- monoclinic ordered Ba3As1.5P0.5 [Cm, #8]: DFT-PBEsol cell volume per atom 36.2 Å³/atom
- monoclinic CsTmP4O12·6H2O [C2/c, #15]: r2SCAN shifted to the HSE06 gap b-axis refractive index at 589 nm 1.54, n(589 nm) at 34° from the a axis 1.55, refractive index at 589 nm at 35° to the c axis 1.55
- tetragonal Fe4Ni15Ge [P4/mmm, #123]: r2SCAN+DMFT at 600 K with a fixed double counting, paramagnetic, with an assumed rate for phonons (remark: sensitive to the assumed scattering) S (DMFT, 600 K) 24.4 uV/K
- orthorhombic Sc2ZnAl5 [Pbam, #55]: DFT-r2SCAN elastic modulus c44 84.1 GPa, elastic modulus c55 84.3 GPa, elastic modulus c66 72.6 GPa